Calculated properties

We ran r²SCAN+U on the (001) surface plane of VNi$_4$Mg$_{13}$O$_{18}$ in C2/m, No. 12 and found that its energy of adsorption of H$_2$O at a metal or metalloid ion site is -0.67 eV, its energy of adsorption of CO at a metal or metalloid ion site is -1.26 eV and its CO adsorption energy minus H$_2$O adsorption energy on a metal/metalloid cation is -0.60 eV.